{"formula": "tetragonal WOBr4", "sg": "I4", "case": "point defect V_Br", "xc": "DD-RSH-CAM", "remark": "further charges may be stable", "donor level (1+/0) above Ev [eV]": 1.87, "donor level (1+/0) below Ec [eV]": 0.40}
{"formula": "orthorhombic MgCoAs", "sg": "Pnma", "xc": "r2SCAN meta-GGA", "3d-projected electron count per Co site in the occupied bands": 8.0, "occupied Co 3d band center relative to the Fermi level [eV]": -1.91, "4s-projected electron count per As site in the occupied bands": 1.7, "occupied As 4s band center relative to the Fermi level [eV]": -12.36, "4p-projected electron count per As site in the occupied bands": 4.3, "occupied As 4p band center relative to the Fermi level [eV]": -4.64}